- Fe3Cr5S12 (No. 1): r2SCAN unit cell volume 363.4 Å³, number of formula units Z 1
- WMoN2 (P-3m1): PBE unit-cell volume (12 atoms) 122.0 Å³
- Au3Cu5Sn8 (No. 6): PBEsol unit cell volume (16 atoms) 317.7 Å³, volume per atom 19.85 Å³
- Hg2SSe (No. 156): PBEsol cell volume V 109.0 Å³, number of formula units Z 1
- ordered Ga0.25Al0.75N (No. 12): r2SCAN unit cell volume 136.4 Å³, number of atoms in the cell 16
- HfNH (No. 216): r2SCAN unit cell volume 120.5 Å³, number of formula units Z 4, volume per atom 10.04 Å³
- PdPt3S4 (No. 69): MACE-MPA-0 (machine-learned potential) cell volume (32 atoms) 613.1 Å³
- ordered PbS0.2Te0.8 (No. 139): PBEsol cell volume V (20 atoms) 639.7 Å³
- Hg2Zn6S7Se (No. 156): Stillinger-Weber (force field) unit cell volume 343.6 Å³, number of formula units Z 1
- In4BiSb3S8 (No. 166): r2SCAN unit cell volume (hexagonal axes, Z = 3) 1207 Å³
- K5PtAuO2 (No. 123): r2SCAN cell volume (9 atoms) 255.1 Å³, volume per atom 28.34 Å³
- Sr2Sc2Si2PN5 (P1): MACE-MPA-0+D3(BJ) (machine-learned potential) volume of the unit cell 178.2 Å³, number of atoms in the cell 12, volume per atom 14.85 Å³
- Hf5MoRu4 (P4/mmm): r2SCAN volume of the unit cell 171.2 Å³, number of atoms in the cell 10
- Li3Cu4CoO8 (No. 12): r2SCAN volume of the conventional unit cell (Z = 2) 285.4 Å³
- Ta3In3Al2 (P-62m): r2SCAN volume of the unit cell (Z = 1) 149.2 Å³
- YRhGa3 (No. 221): r2SCAN cell volume V 260.9 Å³, number of atoms in the cell 15